DFT results

Q: What does DFT (r2SCAN) give for CuF3 (space group Im-3) (at 300 K)?
A: The monoisotopic lattice thermal conductivity is 8.0 W/m·K, the constant-volume volumetric heat capacity ρc_v is 2.91 MJ/(m³ K), the heat-capacity-weighted mean anharmonic linewidth relative to frequency (%) is 1.7 and the cubic anharmonic force as a percentage of the harmonic force at classical thermal displacements is 19.